{"compound": "VAgSi2", "space_group": "P4/mmm, no. 123", "method": "AM05", "remark": "doubtful", "mean Fermi velocity [10⁵ m/s]": 3.364}